* Ba6NpO8 (space group Fm-3m): r2SCAN+U magnetisation 0.11 T
* tantalum disulfide (space group P63/mmc): r2SCAN+rVV10 magnetisation 0.13 T, spin polarisation at Fermi level -54 %
* RbEuS2 (space group R-3m): r2SCAN+rVV10 magnetisation 0.61 T, spin polarisation at Fermi level 100 %
* ZrMn2Ga5 (space group I4/mmm): r2SCAN meta-GGA magnetisation 0.58 T, spin polarisation at Fermi level -24 %
* NaCe3GeS7 (space group P63): r2SCAN meta-GGA magnetisation 0.13 T
* VFe2Rh (space group P4/mmm): r2SCAN meta-GGA magnetisation 0.85 T, spin polarisation at Fermi level -84 %
* Sr6ZnBi2 (space group P-62m): r2SCAN+rVV10 magnetisation 0.018 T, spin polarisation at Fermi level 76 %
* AgMn2Cl6 (space group P-31m): r2SCAN+U magnetisation 0.52 T, spin polarisation at Fermi level 100 %
* BaCaAmSbO6 (space group C2/c): r2SCAN meta-GGA magnetisation 0.47 T
* Co5Ir (space group C2/m): r2SCAN meta-GGA magnetisation 1.78 T, spin polarisation at Fermi level -69 %
* Na2CuMgF6 (space group P21/c): r2SCAN meta-GGA magnetisation 0.10 T
* Sc8BiSb5 (space group I-4): r2SCAN meta-GGA magnetisation 0.21 T, spin polarisation at Fermi level 48 %
* TiVRuSn (space group F-43m): r2SCAN meta-GGA magnetisation 0.55 T
* Ag3Cl2F3 (space group Cm): r2SCAN meta-GGA magnetisation 0.027 T, spin polarisation at Fermi level -55 %
* LiScVCl6 (space group P-31c): r2SCAN+U magnetisation 0.18 T
* Sr2Cu3O4Cl2 (space group I4/mmm): r2SCAN meta-GGA magnetisation 0.062 T
* Nb2Se3S (space group P-6m2): r2SCAN+rVV10 magnetisation 0.15 T, spin polarisation at Fermi level -56 %
* Co3Ni (space group C2/m): r2SCAN meta-GGA magnetisation 1.69 T, spin polarisation at Fermi level -75 %
* Fe3RhPd2 (space group Cmmm): r2SCAN meta-GGA magnetisation 1.61 T, spin polarisation at Fermi level -68 %
* Sr3CdIrO6 (space group R-3c): r2SCAN meta-GGA magnetisation 0.075 T
* LaFe2Ga (space group Pmma): r2SCAN meta-GGA magnetisation 0.65 T, spin polarisation at Fermi level -4 %
* MnP2O7 (space group P-1): r2SCAN+U magnetisation 0.29 T
* Fe6PdPt3 (space group P21/m): r2SCAN meta-GGA magnetisation 1.72 T, spin polarisation at Fermi level -57 %
* V2Mn3Ga (space group Cmmm): r2SCAN meta-GGA magnetisation 0.59 T, spin polarisation at Fermi level 39 %